Computed values

At the r²SCAN+rVV10 with HSE06 band edges level, the cubic AlAs(110)/tetragonal InGaAs2(100) [zincblende (110)] interface, lattice match 3 (remark: this method missed its lab check) shows a valence offset (film less substrate) of -0.78 eV and a conduction offset (film less substrate) of 0.64 eV. At the r²SCAN+rVV10 level, amorphous Ge36S50Te14 (remark: a learned potential made the glass; this method failed its lab check; its conductivities tend to be low) shows a Allen-Feldman thermal conductivity at 300 K of 0.180 W/(m K) and a thermal diffusivity at 300 K of 0.135 mm²/s.